Calculations on ordered PtSe$_{1.2}$Te$_{0.8}$ [No. 156] (at 1.5 GPa) with optB88-vdW yield an average DOS within approximately ±0.4 eV of the Fermi level of 0.328 states/eV per atom. With LDA, we obtain for Ti substituting for vanadium (site 1 of 3) in V$_5$Rh$_4$Pd [No. 123] (10% Ti) an average DOS within approximately ±0.4 eV of the Fermi level of 1.128 states/eV per atom. With PBEsol, we obtain for neutral antisite Ga on the Mg sublattice in MgPd$_2$Ga [No. 225] (32-atom cell) an average DOS within approximately ±0.4 eV of the Fermi level of 0.386 states/eV per atom. Calculations on InP (indium phosphide) [No. 194] with r2SCAN yield an average DOS within approximately ±0.4 eV of the Fermi level of 0.324 states/eV per atom and a largest normal-mode wavenumber at the simulation cell's Brillouin-zone center of 261.6 cm⁻¹. Calculations on neutral antisite Ta on the Mo sublattice (site 2 of 2) in ordered Ta$_{0.5}$Nb$_{0.5}$MoS$_4$ [No. 25] (24-atom cell) with LDA yield an average DOS within approximately ±0.4 eV of the Fermi level of 0.514 states/eV per atom. With r2SCAN+D3(BJ)-ATM, we obtain for NbW$_2$S$_3$Te$_2$Se [No. 8] an average DOS within approximately ±0.4 eV of the Fermi level of 0.328 states/eV per atom. With LDA, we obtain for Ti$_2$Ta$_2$Cr [No. 2] an average DOS within approximately ±0.4 eV of the Fermi level of 1.312 states/eV per atom. With MS-PBEl, we obtain for Sc2AsTe [R-3m] an average DOS within approximately ±0.4 eV of the Fermi level of 0.431 states/eV per atom. With MS-PBEl, we obtain for CoSn2 [I4/mcm] an average DOS within approximately ±0.4 eV of the Fermi level of 0.500 states/eV per atom. Calculations on Cu9Al4 [P-43m] with r2SCAN+D4 yield an average DOS within approximately ±0.4 eV of the Fermi level of 0.174 states/eV per atom. Calculations on Re$_4$CrSi$_3$ [No. 140] with SCAN yield an average DOS within approximately ±0.4 eV of the Fermi level of 0.729 states/eV per atom. With LDA, we obtain for In substituting for Ge (site 1 of 4) in Ge$_3$C$_2$ [No. 119] (16.7% In) an average DOS within approximately ±0.4 eV of the Fermi level of 0.163 states/eV per atom. Calculations on ordered Pd$_4$Sn$_{0.5}$Ge$_{0.5}$ [No. 12] with HSE06 yield an average DOS within approximately ±0.4 eV of the Fermi level of 0.304 states/eV per atom and a largest normal-mode wavenumber at the simulation cell's Brillouin-zone center of 249.9 cm⁻¹. With PBEsol, we obtain for Pt2GeSi [Pmc21] an average DOS within approximately ±0.4 eV of the Fermi level of 0.260 states/eV per atom, a Hill-averaged shear modulus G$_H$ of 67.99 GPa, an aggregate Young's modulus Y (VRH) of 181.1 GPa, a ν (Hill average) of 0.332, a polycrystalline P-wave velocity of 4.538 km/s and an aggregate shear-wave velocity V$_S$ of 2.277 km/s. With r2SCAN, we obtain for neutral antisite Ag on the Zn sublattice in Sc$_4$Ag$_2$ZnAl [No. 166] (32-atom cell) an average DOS within approximately ±0.4 eV of the Fermi level of 0.796 states/eV per atom. With HSE06, we obtain for Ta$_2$Ag$_9$Ni [No. 139] (I4/mmm order with 67% unlike pairs) an average DOS within approximately ±0.4 eV of the Fermi level of 0.452 states/eV per atom, a spin polarisation near the Fermi level of 5.20 % and a largest on-site spin moment of 1.808 μB.